NiSi₂(111)/InGaN₂(010) [wurtzite (10-10)] interface / r2SCAN+rVV10 / shortest nearest-neighbor distance across the interface: 1.81 angstrom / interface dipole barrier: 0.624 eV
RhTe(101̄0)/ScAlN₂(110) [wurtzite (10-10)] interface / r2SCAN+rVV10 / shortest nearest-neighbor distance across the interface: 2.06 angstrom / interface dipole barrier: 1.36 eV
P-31m Ta2N(10-10) on Immm Na2PtO2(011) / r2SCAN+rVV10 / shortest nearest-neighbor distance across the interface: 2.05 angstrom / interface dipole barrier: 3.51 eV
TiN(100)/CuCrO₂(011̄2) interface, coincidence cell 2 / r2SCAN+rVV10 / shortest nearest-neighbor distance across the interface: 2.04 angstrom / interface dipole barrier: -0.576 eV
CaIn₂P₂(0001)/Ge(111) interface / r2SCAN+rVV10 / shortest nearest-neighbor distance across the interface: 2.62 angstrom
YbIn(100)/Sr₃GeO(010) interface / r2SCAN+rVV10 / shortest nearest-neighbor distance across the interface: 2.10 angstrom / interface dipole barrier: 1.79 eV
Fm-3m Ag(110) on R3m BaTiO3(11-20) / r2SCAN+rVV10 / shortest nearest-neighbor distance across the interface: 2.33 angstrom / interface dipole barrier: 0.660 eV
MoSi₂(001)/hexagonal CuI(112̄0) interface / r2SCAN+rVV10 / shortest nearest-neighbor distance across the interface: 2.27 angstrom / interface dipole barrier: -0.28 eV
TiC(100)/TaAs(001) interface, coincidence cell 3 / r2SCAN+rVV10 / shortest nearest-neighbor distance across the interface: 2.19 angstrom
Au(111)/Mg₄Ta₂O₉(0001) interface / r2SCAN+rVV10 / shortest nearest-neighbor distance across the interface: 2.84 angstrom / interface dipole barrier: 1.16 eV
Pm-3m FeCo(110) on P63/mmc WSe2(0001) / r2SCAN+rVV10 / shortest nearest-neighbor distance across the interface: 2.49 angstrom / interface dipole barrier: 0.657 eV
Pt₂B(0001)/MgAl₂O₄(111) interface / r2SCAN+rVV10 / shortest nearest-neighbor distance across the interface: 2.32 angstrom / interface dipole barrier: 3.33 eV
Nb(100)/Zr₃GeO₈(001) interface / r2SCAN+rVV10 / shortest nearest-neighbor distance across the interface: 2.04 angstrom / interface dipole barrier: -0.31 eV
ThRh₃(111)/ZrS₂(0001) interface / r2SCAN+rVV10 / shortest nearest-neighbor distance across the interface: 2.28 angstrom / interface dipole barrier: -1.55 eV
Ir(111)/AlPO₄(101̄0) interface / r2SCAN+rVV10 / shortest nearest-neighbor distance across the interface: 2.08 angstrom / interface dipole barrier: -1.50 eV
MgAg(110)/CaO(100) interface, coincidence cell 2 / r2SCAN+rVV10 / shortest nearest-neighbor distance across the interface: 2.19 angstrom / interface dipole barrier: 2.38 eV
Cr₂AlC(0001)/AgScSe₂(101̄2) interface, coincidence cell 3 / r2SCAN+rVV10 / shortest nearest-neighbor distance across the interface: 2.42 angstrom / interface dipole barrier: 0.411 eV
Pmn21 WTe2(001) on R-3m Bi2Se3(0001) / r2SCAN+rVV10 / shortest nearest-neighbor distance across the interface: 3.68 angstrom / interface dipole barrier: -0.28 eV
TiN(100)/InN(112̄0) interface / r2SCAN+rVV10 / shortest nearest-neighbor distance across the interface: 1.87 angstrom / interface dipole barrier: -1.61 eV
Ti₂C(110)/CaO(100) interface / r2SCAN+rVV10 / shortest nearest-neighbor distance across the interface: 1.99 angstrom / interface dipole barrier: 2.24 eV
Ni₂In₃(011̄1)/TeO₂(101) interface / r2SCAN+rVV10 / shortest nearest-neighbor distance across the interface: 2.04 angstrom / interface dipole barrier: -0.633 eV
Nb(100)/monoclinic ZrO₂(110) interface, coincidence cell 3 / r2SCAN+rVV10 / shortest nearest-neighbor distance across the interface: 2.05 angstrom / interface dipole barrier: 0.907 eV
TiC(100)/SiO₂(001) [I4̄2d] interface / r2SCAN+rVV10 / shortest nearest-neighbor distance across the interface: 1.88 angstrom / interface dipole barrier: -5.12 eV
Mo(100)/HfGeO₄(001) interface / r2SCAN+rVV10 / shortest nearest-neighbor distance across the interface: 2.02 angstrom / interface dipole barrier: -1.07 eV